Simulation summary

At the r²SCAN+rVV10 level, Tl5I2Br3 [#12] shows a theoretical least direct gap of 2.26 eV and a theoretical band gap with spin-orbit coupling of 2.01 eV.

According to DFT-HSE06, calcium scandium selenide (CaSc2Se4) [#10] has a theoretical least direct gap of 1.53 eV, a theoretical band gap with spin-orbit coupling of 1.41 eV and a theoretical least direct gap with spin-orbit coupling of 1.41 eV.

According to DFT-r2SCAN, potassium ruthenium oxide (KRuO3) [#148] has a theoretical least direct gap of 0.90 eV.

At the DFT-HSE06 level, calcium lanthanum niobium oxide (Ca2LaNbO6) [#146] shows a theoretical least direct gap of 5.41 eV and a theoretical band gap with spin-orbit coupling of 5.27 eV.

According to DFT-HSE06, RbNaAl2Br8 [R-3] has a theoretical least direct gap of 5.59 eV, a theoretical band gap with spin-orbit coupling of 5.44 eV and a theoretical least direct gap with spin-orbit coupling of 5.44 eV.

At the DFT-HSE06 level, cesium manganese scandium selenide (CsMnScSe3) [#63] shows a theoretical least direct gap of 2.56 eV.

According to DFT-HSE06, strontium manganese zirconium nitride (SrMnZrN3) [#11] has a theoretical least direct gap of 1.29 eV.

According to DFT-HSE06, cesium lithium molybdenum fluoride (Cs2LiMoF6) [#225] has a theoretical least direct gap of 4.59 eV.

According to DFT-HSE06, Ba5V3O12Cl apatite has a theoretical least direct gap of 5.66 eV and a theoretical band gap with spin-orbit coupling of 5.62 eV.

According to DFT-HSE06, Li10B14O25Br2 [#196] has a theoretical least direct gap of 7.92 eV and a theoretical band gap with spin-orbit coupling of 7.83 eV.

According to DFT-HSE06, TlPtH2Cl8 [#12] has a theoretical least direct gap of 0.98 eV and a theoretical band gap with spin-orbit coupling of 0.81 eV.

At the DFT-r2SCAN level, gadolinium bismuth tin oxide (Gd3BiSn4O14) [#166] shows a theoretical least direct gap of 3.86 eV and a theoretical band gap with spin-orbit coupling of 3.68 eV.